First-principles data

| formula | space group | theory | remark | result |
|---|---|---|---|---|
| rhombohedral Ti7C2O3N2 | R-3m | r²SCAN | - | cell volume V (hexagonal axes) 412.4 Å³; number of formula units Z 3 |
| monoclinic GdCu8Mg3AlSi3Te4Se12 | Pm | r²SCAN | - | conventional cell volume 749.8 Å³; number of formula units Z 1 |
| orthorhombic HfSi | Cmmm | GGA-PBE | - | cell volume 70.67 Å³; number of atoms in the cell 4 |
| triclinic RbCaVI5Cl | P1 | PET-OMat-S (machine-learned potential) | - | volume of the unit cell 391.3 Å³; number of atoms in the cell 9; volume per atom 43.48 Å³ |
| monoclinic Cd4ZnHgTe6 | Pm | r²SCAN | - | cell volume V (12 atoms) 409.3 Å³ |
| tetragonal PdPt3Ni4Ge2Ti2 | I4mm | MACE-MPA-0 (machine-learned potential) | - | unit cell volume 342.5 Å³; number of formula units Z 2 |
| cubic HfMnPdRh | F-43m | LDA | - | unit cell volume 240.6 Å³; number of atoms in the cell 16 |
| tetragonal HfMn2Si2 | I4/mmm | r²SCAN | - | cell volume V (Z = 2) 142.3 Å³ |
| monoclinic Hf7NbIn4 | Cm | MACE-MPA-0 (machine-learned potential) | - | unit cell volume 515.8 Å³; number of formula units Z 2; volume per atom 21.49 Å³ |
| tetragonal MgZrF6 | P4/mmm | GGA-PBEsol | - | cell volume V 133.4 Å³; number of atoms in the cell 8 |
| orthorhombic CsPtSn2 | Cmcm | r²SCAN | - | unit cell volume (Z = 4) 502.7 Å³ |
| tetragonal MgCuSb | I-4c2 | r²SCAN+rVV10 | - | unit-cell volume (Z = 16) 932.2 Å³ |
| monoclinic Zn8SeS3Te4 | C2 | PET-OMat-S (machine-learned potential) | - | cell volume V 799.4 Å³; number of formula units Z 2 |
| L21 Fe2CrGa | - | GGA-PBEsol | - | cell volume V (Z = 4) 176.6 Å³ |
| trigonal GeSb4Te6S | P-3m1 | r²SCAN+rVV10 | - | unit-cell volume 365.6 Å³; number of formula units Z 1 |
| orthorhombic KVO3 | Pbcm | r²SCAN+rVV10 | - | unit-cell volume (Z = 4) 303.8 Å³; volume per atom 15.19 Å³ |
| hexagonal U2Fe3Sn | P6_3/mmc | GGA-PBEsol | doubtful | volume of the unit cell (Z = 2) 188.4 Å³ |
| trigonal TiVCP | P-3m1 | r²SCAN | - | conventional cell volume 94.00 Å³; number of formula units Z 2; volume per atom 11.75 Å³ |
| hexagonal Ni3Ag3Sn2 | P-6m2 | r²SCAN | - | volume of the conventional unit cell (Z = 1) 125.2 Å³ |
| tetragonal CoIr5Si3 | I-4m2 | r²SCAN | doubtful | unit cell volume (18 atoms) 258.6 Å³; volume per atom 14.37 Å³ |
| orthorhombic AuCu | Pmmn | HSE06 | doubtful: it relaxed to a cell whose proportions differ from the given one's by over 8% | conventional cell volume (4 atoms) 59.87 Å³ |
| tetragonal Sr2Cr3As2O2 | I4/mmm | r²SCAN+rVV10 | - | cell volume V (18 atoms) 300.8 Å³; volume per atom 16.71 Å³ |
| tetragonal UPS | P4/nmm | MACE-MPA-0 (machine-learned potential) | - | conventional cell volume 111.2 Å³; number of formula units Z 2 |
| triclinic MnZnF4 | P1 | r²SCAN | not the ground state | conventional cell volume (Z = 4) 289.2 Å³ |